We ran DFT-r2SCAN on trigonal C₉Si₇ (space group P3m1) and found that its heat of formation is 0.50 eV atom⁻¹.
We ran DFT-r2SCAN on ErNi2Si2 (space group I4/mmm) and found that its heat of formation is -0.88 eV atom⁻¹.
We ran MACE-MPA-0 (machine-learned potential) on hexagonal ZrNbW₂N₄ (space group P-6m2) (remark: doubtful: it relaxed to a cell whose proportions differ from the given one's by over 8%) and found that its heat of formation is -0.75 eV atom⁻¹.
We ran DFT-r2SCAN on CrFeRuAl (space group Imm2) and found that its heat of formation is -0.13 eV atom⁻¹.
We ran AM05 on orthorhombic CaAuAg (space group Imm2) (remark: doubtful: it includes the strain energy of another functional's geometry) and found that its heat of formation is -0.46 eV atom⁻¹.
We ran TM on NbZn2 (space group I4/mmm) (remark: doubtful: the cell isn't fully relaxed) and found that its heat of formation is -0.13 eV atom⁻¹.
We ran vdW-DF-cx on W2Co (space group Cmmm) (remark: doubtful: it includes the strain energy of another functional's geometry) and found that its heat of formation is 0.17 eV atom⁻¹.
We ran r2SCAN+U+rVV10 on monoclinic V₃WO₄(PO₄)₄ (space group P2) and found that its heat of formation is -2.37 eV atom⁻¹.
We ran r2SCAN+D4 on trigonal Ti₃Se₂S₄ (space group P3m1) and found that its heat of formation is -1.45 eV atom⁻¹.
We ran r2SCAN+D4 on Ba2GdInSe5 (space group Cmc21) and found that its heat of formation is -1.92 eV atom⁻¹.
We ran DFT-r2SCAN on BaSnSb2S6 (space group C2/c) and found that its heat of formation is -0.77 eV atom⁻¹.
When MnCo2NiN (space group P4/mmm) is calculated with DFT-r2SCAN, the heat of formation is -0.11 eV atom⁻¹.